r2SCAN+U, scaled to measurement run on Lu6Mg5Ge5O24 [I-42d] finished: r2SCAN+U-derived photon energy of Mn(II) emission = 2.14 eV
r2SCAN+U, scaled to measurement run on Rb2Zn3O4 [C2/c] finished: r2SCAN+U-derived photon energy of Mn(II) emission = 2.06 eV
r2SCAN+U, scaled to measurement run on Li2ZnF4 [Fd-3m] finished: r2SCAN+U-derived photon energy of Mn(II) emission = 2.56 eV
r2SCAN+U, scaled to measurement run on Ca2CdTeO6 [P21/c] finished: r2SCAN+U-derived photon energy of Mn(II) emission = 2.06 eV
r2SCAN+U, scaled to measurement run on MgScO(BO3) [Pnma] finished: r2SCAN+U-derived photon energy of Mn(II) emission = 1.85 eV
r2SCAN+U, scaled to measurement run on smithsonite (ZnCO3) [R-3c] finished: r2SCAN+U-derived photon energy of Mn(II) emission = 1.90 eV
r2SCAN+U, scaled to measurement run on SrHfSiO5 [C2/c], ion: Mn2+, site: Sr finished: r2SCAN+U-derived photon energy of Mn(II) emission = 2.05 eV
r2SCAN+U, scaled to measurement run on ZnSO4 [I-4] finished: r2SCAN+U-derived photon energy of Mn(II) emission = 2.21 eV